Measurements on GaN (F-43m) find a zone-centre LO phonon of 730 cm⁻¹ (zincblende, 300 K, Raman scattering). At the HSE06 hybrid DFT level, zincblende gallium mononitride (#216) shows a top Γ-point phonon frequency ν_max with the long-range dipole-dipole (LO-TO) correction of 749 1/cm and an ωLO(Γ) of 749 1/cm.